PBEsol run on HgPbTeSe in Cm finished: conventional cell volume (16 atoms) = 555.9 Å³
PBEsol run on In4AlN5 in R3m finished: volume of the conventional unit cell (hexagonal axes) = 442.6 Å³, number of formula units Z = 3, volume per atom = 14.75 Å³
HSE06 run on CuRh2NbTi in Ama2 finished: unit cell volume = 620.5 Å³, number of atoms in the cell = 40
r2SCAN run on Al6TiLi in P4/mmm finished: unit cell volume (Z = 1) = 125.7 Å³
r2SCANh run on NbTa15Li16O48 in Cm finished: cell volume (160 atoms) = 1610 Å³
HSE06 run on SiC2N4 in Pn-3m finished: unit-cell volume (Z = 2) = 292.2 Å³
PET-MAD-S 1.6+D3(BJ) (machine-learned potential) run on Au8SF6 in R-3 finished: unit-cell volume (hexagonal axes) = 727.7 Å³, number of atoms in the cell = 45, volume per atom = 16.17 Å³
PET-OMat-S (machine-learned potential) run on Ta3Cu5 in Cmmm (remark: doubtful: it relaxed to a cell whose proportions differ from the given one's by over 8%) finished: unit cell volume (Z = 2) = 230.5 Å³
PET-MAD-S 1.6 (machine-learned potential) run on MgZnSSe in R3m finished: unit-cell volume (hexagonal axes, 12 atoms) = 220.3 Å³
PBE run on Pb2FeOsO6 in I4mm finished: unit cell volume = 270.0 Å³, number of formula units Z = 2
PBE run on Al2BPAs2 in I-4m2 finished: cell volume = 232.4 Å³, number of formula units Z = 2
r2SCAN run on Zn4Cu8Ba in I4/mmm finished: unit cell volume = 389.0 Å³, number of formula units Z = 2
PET-OMat-S (machine-learned potential) run on Sr2Cu2SiGe in Pmm2 finished: volume of the unit cell = 139.7 Å³, number of formula units Z = 1
PET-OMat-S (machine-learned potential) run on TaV2C2 in C2/c finished: unit cell volume (20 atoms) = 226.0 Å³
r2SCAN run on Au4Pd in I4/m finished: conventional cell volume (Z = 2) = 169.5 Å³, volume per atom = 16.95 Å³
PBE+D3(BJ) run on Sn4TiS10 in P-3m1 finished: volume of the conventional unit cell (Z = 1) = 325.7 Å³
r2SCAN run on AlPd2SrGe in I4mm finished: unit cell volume (Z = 2) = 200.9 Å³
PBE run on Ni3Gd in R-3m finished: unit cell volume (hexagonal axes) = 527.4 Å³, number of formula units Z = 9
r2SCAN run on SmMgSi in I4/mmm finished: unit cell volume (12 atoms) = 273.7 Å³
PBEsol run on ZrO2 in C2/m finished: volume of the conventional unit cell = 352.5 Å³, number of formula units Z = 8
HSE06 run on SnMg2SiAs4 in I-4 finished: unit cell volume = 406.4 Å³, number of formula units Z = 2
r2SCAN+U run on CrAgO4 in P4/n finished: unit cell volume (12 atoms) = 182.4 Å³
r2SCAN run on Pb2C in I-4m2 finished: conventional cell volume = 299.8 Å³, number of atoms in the cell = 12
SevenNet-l3i5 (machine-learned potential) run on NiPdGe2 in Pmc2_1 finished: cell volume V = 120.6 Å³, number of formula units Z = 2
r2SCAN run on LuScAl2 in Fm-3m finished: unit cell volume (16 atoms) = 323.2 Å³, volume per atom = 20.20 Å³
r2SCAN run on HgPb4Se5 in I4/mmm finished: unit cell volume (Z = 2) = 571.2 Å³
r2SCAN run on Ta5HfSi4 in P4/m finished: cell volume = 159.3 Å³, number of formula units Z = 1
r2SCAN+rVV10 run on LiSn2Se3 in Immm finished: cell volume = 284.6 Å³, number of atoms in the cell = 12
BLYP run on InAgOS in R3m finished: unit cell volume (hexagonal axes) = 219.3 Å³, number of atoms in the cell = 12
HISS run on φ-AgIn2 in I4/mcm finished: unit cell volume (12 atoms) = 269.1 Å³
SevenNet-0+D3(BJ) (machine-learned potential) run on neptunium(III) chloride (NpCl3) in P6_3/m finished: volume of the conventional unit cell (8 atoms) = 193.4 Å³
r2SCAN run on magnesium metagermanate ilmenite finished: volume of the conventional unit cell (hexagonal axes, 30 atoms) = 291.0 Å³